[rev-vdW-DF2] monoclinic PSi (C2/m): relative total energy (Cmc21 phase taken as zero) = -1.450 meV atom⁻¹